Crystal & Symmetry & Case & Functional & Remark & Result \\
\hline
Ga6SnTe10 & C2 & - & r2SCAN+rVV10 & - & m*$_h$,b 0.66 m0; m$_h$* (5° from c*) 1.2 m0; hole eff. mass (5° from a) 5.5 m0 \\
F$_6$GeZn & R$\bar{3}$ & (01$\bar{1}$2) surface plane, F-terminated, with 2 F beneath & r2SCAN & - & Δz of surface F (positive away from the slab center) 0.06 Å \\
Ge$_2$Mo$_5$V & P$\bar{4}$m2 & same cell size and shape as TiMo$_5$Ge$_2$ & PBEsol & - & density of states within about 0.2 eV of the Fermi energy 0.537 states/eV per atom \\
AgAlSe$_2$ & P4$_2$/m & valence-band holes & HSE06 + spin-orbit coupling & - & S (900 K, doping 1e+18 cm⁻³) 666 μV K⁻¹; S (900 K, doping 1e+19 cm⁻³) 468 μV K⁻¹; S (900 K, doping 1e+20 cm⁻³) 274 μV K⁻¹; S (900 K, doping 1e+21 cm⁻³) 108 μV K⁻¹ \\
Zr5Al2Sb & I4/mcm & - & r2SCAN & - & volume per atom 21.2 Å³/atom \\
Mn$_2$VW & P4/mmm & - & r2SCAN & - & interband part of Im ε(ω) at a photon energy of 3 eV 22; interband part of Im ε(ω) at a photon energy of 5 eV 14 \\
HfZrTiNi3PdAs4 & Pm & - & r2SCAN & - & density of states at the Fermi level with spin-orbit coupling 0.18 per eV per atom \\
As$_2$CaCu & Pnma & - & r2SCAN & - & volume per atom 19.9 Å³/atom \\
O$_4$SbTa & Pna2$_1$ & - & r2SCAN & - & modulus of elasticity in shear 57 GPa; elastic modulus 138 GPa \\
FeMn$_3$O$_8$Rb & Cm & - & r2SCAN+U & - & theoretical bandgap energy 1.60 eV \\
AlAs$_2$Ga$_2$P & P3m1 & (0001) biaxial strain, ε = +0.75% & PET-OMat-S (machine-learned potential) & - & directionally averaged lattice thermal conductivity κ$_L$ at 300 K 27.77 W/(m K); basal-plane (⊥ c) lattice thermal conductivity at T = 300 K 30.75 W/(m K); κ$_L$,c(300 K) 21.80 W/(m K); κ$_l$,avg (300 K, no isotope scattering) 28.18 W/(m K) \\
CaCl$_8$Na$_2$Np & P2/m & - & r2SCAN+rVV10 & - & hole eff. mass (5° from a) 9.9 m0; m*$_h$,b 19 m0; m$_h$* (5° from c*) 26 m0 \\
amorphous La-Al-Hf-O-N (cation ratio La:Al:Hf = 50:40:10, N/(N+O) = 0.31) & - & - & r2SCAN+rVV10 & a learned potential made the glass & harmonic phonon specific heat at 500 K 0.439 kJ/(kg K); harmonic phonon specific heat at 600 K 0.454 kJ/(kg K) \\
AgAuTeSe3 & P21/m & - & r2SCAN+rVV10 & - & plasma frequency 0.40 eV; √⟨v_F²⟩ 2.53 ×10⁵ m/s; product of resistivity and mean free path 827 ×10⁻¹⁶ Ω m²; lowest plasma frequency ω$_p$ 0.34 eV; maximum plasma frequency 0.44 eV; ρλ product along the best axis 686 ×10⁻¹⁶ Ω m² \\
F$_6$InNaSn & P312 & - & r2SCAN+SOC & - & effective mass of electrons 0.64 m0 \\
Hf$_2$Pd$_3$Ti & Cmmm & - & r2SCAN & - & electric field gradient V$_{zz}$ at Hf 3.62 ×10²¹ V/m²; η$_Q$(Hf) 0.37; magnitude of the Hf quadrupole coupling constant 295 MHz; max. NQR freq. (Hf) 62.4 MHz; electric field gradient V$_{zz}$ at Ti -1.57 ×10²¹ V/m²; η$_Q$(Ti) 0.83 \\